DFT results

We ran r²SCAN on BiAlTeO6 in P312 and found that its energy of the self-trapped electron level below the conduction band edge is 2.15 eV and its EST (electron) is 0.78 eV.